Simulation summary

| formula | symmetry | method | volume of the unit cell [Å³] | number of formula units Z | volume per atom [Å³] |
|---|---|---|---|---|---|
| Mg₂Cd₂S₃Se | P3m1, #156 | PBEsol | 195.9 | 1 | 24.49 |